| compound | space group | functional | result |
|---|---|---|---|
| AgBa₂In₃ | #8 | r2SCAN | unit cell volume 380.9 Å³; number of atoms in the cell 12 |
| As₂₆Ga₂₇Si | #216 | r2SCAN | unit cell volume 4908 Å³; number of formula units Z 4; volume per atom 22.72 Å³ |
| Ge₃Pt₂Si | #156 | LDA | unit cell volume (6 atoms) 124.7 Å³; volume per atom 20.79 Å³ |
| YbMgB24C4 | Imm2 | r²SCANh | unit cell volume (60 atoms) 441.0 Å³ |